DFT results

PET-OMAD-S (machine-learned potential) run on monoclinic ordered Hg0.75Zn0.25Se0.25S0.5Te0.25 in Cm finished: unit cell volume = 425.7 Å³, number of atoms in the cell = 16
DFT-PBEsol run on rhombohedral Cd1 Mg1 S5 Zn3 in R3m finished: volume of the conventional unit cell (hexagonal axes) = 626.6 Å³, number of formula units Z = 3